r2SCAN with spin–orbit coupling run on Mg2NiPd9 (P4/mmm) finished: orbital moments (spins along c, Ni) = 0.083 μB, orbital moments (spins along a, Ni) = 0.101 μB
r2SCAN with spin–orbit coupling run on Mn2CoRh9 (P4/mmm) finished: orbital moments (spins along c, Co) = 0.085 μB, orbital moments (spins along a, Co) = 0.079 μB
r2SCAN with spin–orbit coupling run on orthorhombic Ta2CoSe5 (#63) finished: orbital moments (spins along b, Co) = 0.078 μB, orbital moments (spins along a, Co) = 0.073 μB, orbital moments (spins along a, Ta) = -0.018 μB
r2SCAN with spin–orbit coupling run on orthorhombic MnMoW2B4 (#25) finished: orbital moments (spins along a, Mo) = -0.009 μB, orbital moments (spins along a, Mn) = 0.070 μB, orbital moments (spins along b, Mo) = 0.003 μB, orbital moments (spins along b, Mn) = 0.094 μB